1. rhombohedral Ba4NiOs2O12 (R-3m): DFT-HSE06 max abs(m) in Ni atomic spheres 1.75 μB, max abs(m) in Os atomic spheres 0.42 μB, max abs(m) in O atomic spheres 0.11 μB
2. monoclinic Ca2TiMoO6 (P2_1/c): DFT-HSE06 max abs(m) in Mo atomic spheres 1.03 μB
3. trigonal KLiSbCl6 (P-31c): DFT-HSE06 max abs(m) in Sb atomic spheres 0.19 μB, max abs(m) in Cl atomic spheres 0.11 μB
4. rhombohedral Sr3AgPtO6 (R-3c): DFT-HSE06 max abs(m) in Pt atomic spheres 0.20 μB, max abs(m) in Ag atomic spheres 0.18 μB, max abs(m) in O atomic spheres 0.11 μB
5. orthorhombic MnFe3(PO4)4 (Pmn2_1): DFT-HSE06 max abs(m) in Fe atomic spheres 4.02 μB, max abs(m) in Mn atomic spheres 3.28 μB
6. cubic Cs2IrBr6 (Fm-3m): DFT-HSE06 max abs(m) in Ir atomic spheres 0.65 μB
7. monoclinic LiY2CrO6 (P2_1/c): DFT-HSE06 max abs(m) in Cr atomic spheres 0.91 μB
8. trigonal Ba3Mn2PuO9 (P-3m1): DFT-HSE06 max abs(m) in Mn atomic spheres 3.49 μB, max abs(m) in Pu atomic spheres 2.52 μB, max abs(m) in O atomic spheres 0.11 μB
9. monoclinic Ba2CoInO5 (P2_1): DFT-HSE06 max abs(m) in Co atomic spheres 2.78 μB, max abs(m) in O atomic spheres 0.33 μB
10. Na2Cu2F5 (C2/m): DFT-HSE06 max abs(m) in Cu atomic spheres 0.42 μB
11. monoclinic TiVO4 (P2_1/c): DFT-HSE06 max abs(m) in V atomic spheres 0.77 μB
12. monoclinic KMnSn3O8 (Cm): DFT-HSE06 max abs(m) in Mn atomic spheres 3.32 μB